First-principles data

When Mn3As (Cmcm) is calculated with DFT-r2SCAN, the mean phonon frequency (Mn) is 161 cm-1 and the mean phonon frequency (As) is 162 cm-1.
When Sr incorporated on the Ag sublattice in monoclinic Ag2Al2STe3 (#5) is calculated with r2SCAN+rVV10 with HSE06 band edges, the transition level above valence band (+1/-1) is 1.93 eV and the transition level below conduction band (+1/-1) is 0.23 eV.
We ran DFT-r2SCAN on Sr2Au4In2Al (I4/mmm) and found that its electrons per atom (filled shells, Au 5d) is 9.7, its band centre from the Fermi level (filled shells, Au 5d) is -4.75 eV, its electrons per atom (filled shells, In 5s) is 1.4, its band centre from the Fermi level (filled shells, In 5s) is -5.41 eV, its electrons per atom (filled shells, In 5p) is 2.4 and its band centre from the Fermi level (filled shells, In 5p) is -2.94 eV.
We ran r2SCAN+rVV10 on the hexagonal CuSr(0001) surface (#194) (top layer Sr, then 2 Cu) and found that its work function is 2.84 eV.